DFT results

MgZrPd2Cu2Al2 (P-4m2) by r2SCAN -> PDOS(EF) of zirconium 4d orbitals per eV per atom of Zr 1.15, PDOS(EF) of palladium 4d orbitals per eV per atom of Pd 0.25, PDOS(EF) of copper 3d orbitals per eV per atom of Cu 0.14, PDOS(EF) of aluminum 3p orbitals per eV per atom of Al 0.44
rhombohedral potassium sodium protactinium selenide K₄NaPa₃Se₈ (No. 166) by r2SCAN+rVV10 -> PDOS(EF) of protactinium 6d orbitals per eV per atom of Pa 0.50, PDOS(EF) of protactinium 5f orbitals per eV per atom of Pa 1.39, PDOS(EF) of selenium 4p orbitals per eV per atom of Se 0.042
Ag7Te2S2 (C2/m) by r2SCAN -> PDOS(EF) of silver 4d orbitals per eV per atom of Ag 0.15, PDOS(EF) of tellurium 5s orbitals per eV per atom of Te 0.006, PDOS(EF) of tellurium 5p orbitals per eV per atom of Te 0.74, PDOS(EF) of sulfur 3p orbitals per eV per atom of S 0.78
tetragonal praseodymium manganese germanide PrMn₂Ge₂ (No. 139) by r2SCAN -> PDOS(EF) of praseodymium 5d orbitals per eV per atom of Pr 0.68, PDOS(EF) of manganese 3d orbitals per eV per atom of Mn 0.47, PDOS(EF) of germanium 4s orbitals per eV per atom of Ge 0.029, PDOS(EF) of germanium 4p orbitals per eV per atom of Ge 0.18
orthorhombic calcium rhodium iridium boride CaRhIr₂B₂ (No. 65) by r2SCAN -> PDOS(EF) of calcium 3d orbitals per eV per atom of Ca 0.11, PDOS(EF) of rhodium 4d orbitals per eV per atom of Rh 0.20, PDOS(EF) of iridium 5d orbitals per eV per atom of Ir 0.16, PDOS(EF) of boron 2p orbitals per eV per atom of B 0.10
orthorhombic niobium ruthenium silicide NbRuSi (No. 62) by r2SCAN -> PDOS(EF) of niobium 4d orbitals per eV per atom of Nb 0.99, PDOS(EF) of ruthenium 4d orbitals per eV per atom of Ru 0.82, PDOS(EF) of silicon 3p orbitals per eV per atom of Si 0.14
CaPt2Al (P63/mmc) by r2SCAN -> PDOS(EF) of calcium 3d orbitals per eV per atom of Ca 0.23, PDOS(EF) of platinum 5d orbitals per eV per atom of Pt 0.17, PDOS(EF) of aluminum 3p orbitals per eV per atom of Al 0.37
tetragonal Rh-Ir-Pt compound Rh₃IrPt₄ (No. 139) by r2SCAN -> PDOS(EF) of rhodium 4d orbitals per eV per atom of Rh 1.70, PDOS(EF) of iridium 5d orbitals per eV per atom of Ir 1.43, PDOS(EF) of platinum 5d orbitals per eV per atom of Pt 1.25
tetragonal barium gadolinium manganese oxide BaGd₂Mn₂O₇ (No. 136) by r2SCAN+U -> PDOS(EF) of barium 5d orbitals per eV per atom of Ba 0.003, PDOS(EF) of gadolinium 5d orbitals per eV per atom of Gd 0.008, PDOS(EF) of gadolinium 4f orbitals per eV per atom of Gd 0.003, PDOS(EF) of manganese 3d orbitals per eV per atom of Mn 0.25, PDOS(EF) of oxygen 2p orbitals per eV per atom of O 0.068
V2FePt9 (P4/mmm) by r2SCAN -> PDOS(EF) of vanadium 3d orbitals per eV per atom of V 0.88, PDOS(EF) of iron 3d orbitals per eV per atom of Fe 0.73, PDOS(EF) of platinum 5d orbitals per eV per atom of Pt 0.62
orthorhombic rhodium tantalum germanide Rh₂TaGe (No. 63) by r2SCAN -> PDOS(EF) of rhodium 4d orbitals per eV per atom of Rh 0.29, PDOS(EF) of tantalum 5d orbitals per eV per atom of Ta 0.43, PDOS(EF) of germanium 4s orbitals per eV per atom of Ge 0.021, PDOS(EF) of germanium 4p orbitals per eV per atom of Ge 0.19
orthorhombic Sr-Pt compound Sr₅Pt₄ (No. 62) by r2SCAN -> PDOS(EF) of strontium 4d orbitals per eV per atom of Sr 0.22, PDOS(EF) of platinum 5d orbitals per eV per atom of Pt 0.064
SmRhIn2 (Cmcm) by r2SCAN -> PDOS(EF) of samarium 5d orbitals per eV per atom of Sm 0.73, PDOS(EF) of rhodium 4d orbitals per eV per atom of Rh 0.37, PDOS(EF) of indium 5s orbitals per eV per atom of In 0.052, PDOS(EF) of indium 5p orbitals per eV per atom of In 0.38
triclinic Ag-Zn-Al compound Ag₅Zn₂Al₂ (No. 2) by r2SCAN -> PDOS(EF) of silver 4d orbitals per eV per atom of Ag 0.041, PDOS(EF) of zinc 3d orbitals per eV per atom of Zn 0.006, PDOS(EF) of aluminum 3p orbitals per eV per atom of Al 0.38
monoclinic C1 P1 Y4 (No. 15) by r2SCAN+rVV10 -> PDOS(EF) of yttrium 4d orbitals per eV per atom of Y 0.71, PDOS(EF) of carbon 2p orbitals per eV per atom of C 0.073, PDOS(EF) of phosphorus 3p orbitals per eV per atom of P 0.044
monoclinic thallium copper protactinium telluride TlCuPaTe₄ (No. 11) by r2SCAN+rVV10 -> PDOS(EF) of tellurium 5p orbitals per eV per atom of Te 0.078
monoclinic B3 C4 La4 (No. 10) by r2SCAN -> PDOS(EF) of lanthanum 5d orbitals per eV per atom of La 0.25, PDOS(EF) of lanthanum 4f orbitals per eV per atom of La 0.038, PDOS(EF) of boron 2p orbitals per eV per atom of B 0.12, PDOS(EF) of carbon 2p orbitals per eV per atom of C 0.092
orthorhombic In-Sn compound InSn₄ (No. 71) by r2SCAN -> PDOS(EF) of indium 5s orbitals per eV per atom of In 0.12, PDOS(EF) of indium 5p orbitals per eV per atom of In 0.25, PDOS(EF) of tin 5s orbitals per eV per atom of Sn 0.075, PDOS(EF) of tin 5p orbitals per eV per atom of Sn 0.36
Ta2ZnAl3 (P63/mmc) by r2SCAN -> PDOS(EF) of tantalum 5d orbitals per eV per atom of Ta 0.62, PDOS(EF) of zinc 3d orbitals per eV per atom of Zn 0.010, PDOS(EF) of aluminum 3p orbitals per eV per atom of Al 0.11
HfZrCoAs (P21/m) by r2SCAN -> PDOS(EF) of hafnium 5d orbitals per eV per atom of Hf 0.48, PDOS(EF) of zirconium 4d orbitals per eV per atom of Zr 0.80, PDOS(EF) of cobalt 3d orbitals per eV per atom of Co 0.64, PDOS(EF) of arsenic 4s orbitals per eV per atom of As 0.010, PDOS(EF) of arsenic 4p orbitals per eV per atom of As 0.13
Ba12Pt2Ag5 (C2/m) by r2SCAN -> PDOS(EF) of barium 5d orbitals per eV per atom of Ba 0.74, PDOS(EF) of platinum 5d orbitals per eV per atom of Pt 0.054, PDOS(EF) of silver 4d orbitals per eV per atom of Ag 0.014
orthorhombic Ba-Zn-Ga compound BaZn₄Ga₂ (No. 65) by r2SCAN -> PDOS(EF) of barium 5d orbitals per eV per atom of Ba 0.50, PDOS(EF) of zinc 3d orbitals per eV per atom of Zn 0.008, PDOS(EF) of gallium 4s orbitals per eV per atom of Ga 0.045, PDOS(EF) of gallium 4p orbitals per eV per atom of Ga 0.42
tetragonal manganese tungsten silicide Mn₂WSi (No. 123) by r2SCAN -> PDOS(EF) of manganese 3d orbitals per eV per atom of Mn 0.27, PDOS(EF) of tungsten 5d orbitals per eV per atom of W 0.29, PDOS(EF) of silicon 3p orbitals per eV per atom of Si 0.027
RhPt2Cu (Cmmm) by r2SCAN -> PDOS(EF) of rhodium 4d orbitals per eV per atom of Rh 1.23, PDOS(EF) of platinum 5d orbitals per eV per atom of Pt 0.70, PDOS(EF) of copper 3d orbitals per eV per atom of Cu 0.32
tetragonal lanthanum copper indium germanide La₂Cu₃InGe₄ (No. 115) by r2SCAN -> PDOS(EF) of germanium 4p orbitals per eV per atom of Ge 0.18
monoclinic La6 Rh1 S2 Se3 (No. 12) by r2SCAN+rVV10 -> PDOS(EF) of lanthanum 5d orbitals per eV per atom of La 0.79, PDOS(EF) of lanthanum 4f orbitals per eV per atom of La 0.12, PDOS(EF) of rhodium 4d orbitals per eV per atom of Rh 0.13, PDOS(EF) of selenium 4p orbitals per eV per atom of Se 0.071, PDOS(EF) of sulfur 3p orbitals per eV per atom of S 0.049
orthorhombic indium tin selenide InSn₄Se₅ (No. 71) by r2SCAN+rVV10 -> PDOS(EF) of indium 5s orbitals per eV per atom of In 0.43, PDOS(EF) of indium 5p orbitals per eV per atom of In 0.096, PDOS(EF) of tin 5s orbitals per eV per atom of Sn 0.032, PDOS(EF) of tin 5p orbitals per eV per atom of Sn 0.088, PDOS(EF) of selenium 4p orbitals per eV per atom of Se 0.12
orthorhombic V-Rh compound VRh (No. 65) by r2SCAN -> PDOS(EF) of vanadium 3d orbitals per eV per atom of V 0.68, PDOS(EF) of rhodium 4d orbitals per eV per atom of Rh 0.24
orthorhombic Ca-Y-Ag compound CaY₅Ag₆ (No. 65) by r2SCAN -> PDOS(EF) of calcium 3d orbitals per eV per atom of Ca 0.42, PDOS(EF) of yttrium 4d orbitals per eV per atom of Y 0.87, PDOS(EF) of silver 4d orbitals per eV per atom of Ag 0.056
tetragonal Sc-Mg-Sn compound Sc₆MgSn (No. 123) by r2SCAN -> PDOS(EF) of scandium 3d orbitals per eV per atom of Sc 0.84, PDOS(EF) of tin 5s orbitals per eV per atom of Sn 0.009, PDOS(EF) of tin 5p orbitals per eV per atom of Sn 0.13
tetragonal Au1 Ba1 Ga1 Pd1 Sn1 (No. 129) by r2SCAN -> PDOS(EF) of tin 5p orbitals per eV per atom of Sn 0.70
orthorhombic Y-Ag compound YAg₂ (No. 74) by r2SCAN -> PDOS(EF) of yttrium 4d orbitals per eV per atom of Y 1.21, PDOS(EF) of silver 4d orbitals per eV per atom of Ag 0.043